First-principles data

Ni2Mn3SbP6O24 in #1 / r²SCAN+U / sizes of spin moments (with spin-orbit coupling, Ni) 1.75 μB / sizes of spin moments (with spin-orbit coupling, Mn) 3.29 μB / net spin moment (with spin-orbit coupling) 4.00 μB per formula unit
Rb3Ce2YTe6 in C2/m / r²SCAN+rVV10 / sizes of spin moments (with spin-orbit coupling, Ce) 1.04 μB
Ir4MnCa2Ge3 in #115 / DFT-r2SCAN / sizes of spin moments (with spin-orbit coupling, Mn) 3.61 μB
Sc6IrGe2 in P-62m / DFT-r2SCAN / sizes of spin moments (with spin-orbit coupling, Sc) 0.17 μB / net spin moment (with spin-orbit coupling) 1.70 μB per formula unit